DFT results

formula & space group & method & spin-orbit-induced spin splitting in the valence band [meV] & SOC-induced conduction-band spin splitting [meV] \\
\hline
CsCdAsBr$_6$ & P312, #149 & r2SCAN with spin–orbit coupling & 61 & 130 \\